Crystal & Symmetry & Method & Result \\
\hline
Zn4Sb2Te3 & P-4m2 & r2SCAN+rVV10 & cell volume V (36 atoms) 1073 Å³ \\
InOsTcO6 & P-42_1m & DFT-r2SCAN & cell volume V (18 atoms) 208.4 Å³ \\
AgSiAs & R3m & r2SCAN+D4 & cell volume V (hexagonal axes, Z = 3) 204.2 Å³ \\
Mo4SiGe & I422 & DFT-HSE06 & cell volume V 175.9 Å³; number of formula units Z 2; volume per atom 14.65 Å³ \\
TlSbTe2 & R-3m & DFT-r2SCAN & cell volume V (hexagonal axes) 410.6 Å³; number of atoms in the cell 12 \\
PbZnSeTe & R3m & vdW-DF & cell volume V (hexagonal axes, 12 atoms) 388.8 Å³ \\
Mg2Ag4Ga & P1 & DFT-r2SCAN & cell volume V 248.8 Å³; number of formula units Z 2; volume per atom 17.77 Å³ \\
Ni2CuIn & P4/mmm & DFT (LDA) & cell volume V (4 atoms) 49.17 Å³ \\
Pb3S2Te & I4/mmm & r2SCAN+rVV10 & cell volume V (12 atoms) 348.9 Å³ \\
lithium iodide & P6_3/mmc & DFT-r2SCAN & cell volume V 128.7 Å³; number of atoms in the cell 4 \\
Ta2NbCo9 & P-3m1 & SevenNet-l3i5 (machine-learned potential) & cell volume V (12 atoms) 145.2 Å³; volume per atom 12.10 Å³ \\
Cu2HgSiSeS3 & Cm & r2SCAN+rVV10 & cell volume V 315.5 Å³; number of formula units Z 2 \\
Mo6RhPd & Pm-3 & DFT-HSE06 & cell volume V 120.4 Å³; number of atoms in the cell 8 \\
ZnCdO2 & P4/mmm & DFT-HSE06 & cell volume V 46.32 Å³; number of formula units Z 1; volume per atom 11.58 Å³ \\
Er4Pt7Al6 & Im-3m & DFT-PBE & cell volume V 609.3 Å³; number of atoms in the cell 34; volume per atom 17.92 Å³ \\
GeSb4Se4 & P-3m1 & r2SCAN+D4 & cell volume V (9 atoms) 247.8 Å³ \\